First-principles data

1. Hg2Zn3S4Se in R3m: r2SCAN meta-GGA unit cell volume (hexagonal axes) 679.7 Å³, number of formula units Z 3
2. OsAl2 in I4/mmm: r2SCAN meta-GGA unit cell volume (6 atoms) 82.81 Å³
3. MgCd4Se5 in I-4m2: r2SCAN meta-GGA unit cell volume 566.3 Å³, number of formula units Z 2
4. Ca$_{2}$Fe$_{3}$O$_{8}$ in P-1, #2: r²SCAN+U unit cell volume 157.2 Å³, number of formula units Z 1
5. K$_{3}$B$_{2}$Nb$_{3}$O$_{12}$ in P31m, #157: SevenNet-l3i5 (machine-learned potential) unit cell volume (20 atoms) 278.3 Å³
6. KCuPtSe3 in Cmcm: DFT (PBE) unit cell volume 574.8 Å³, number of atoms in the cell 24, volume per atom 23.95 Å³
7. BaSb$_{2}$O$_{6}$ in P-31m, #162: r2SCAN meta-GGA unit cell volume (Z = 1) 142.5 Å³
8. Sc5SbP3Se in Cm: DFT (PBEsol) unit cell volume 393.7 Å³, number of atoms in the cell 20, volume per atom 19.69 Å³
9. ScVMo$_{2}$ in P2/m, #10: DFT (PBE) unit cell volume (4 atoms) 65.15 Å³
10. NbWSe$_{4}$ in Cm, #8: rev-vdW-DF2 unit cell volume 252.1 Å³, number of atoms in the cell 12
11. HfZrS$_{4}$ in I-4m2, #119: PET-OMat-S (machine-learned potential) unit cell volume 290.8 Å³, number of formula units Z 2, volume per atom 24.23 Å³
12. TiNbCo$_{2}$Al$_{2}$ in Pm, #6: PET-OMat-S (machine-learned potential) unit cell volume (Z = 1) 84.78 Å³
13. Mn3FeBe2B4 in Amm2: r2SCAN meta-GGA unit cell volume 153.4 Å³, number of atoms in the cell 20, volume per atom 7.670 Å³
14. ZnIn$_{5}$O$_{8}$ in F-43m, #216: r2SCAN meta-GGA unit cell volume (Z = 4) 753.8 Å³
15. RbCaMn$_{2}$Cl$_{8}$ in P-3, #147: r²SCAN+U+rVV10 unit cell volume 329.9 Å³, number of formula units Z 1
16. Li3Zr2Ir3B in R3m: PET-OMat-S (machine-learned potential) unit cell volume (hexagonal axes, 27 atoms) 382.3 Å³, volume per atom 14.16 Å³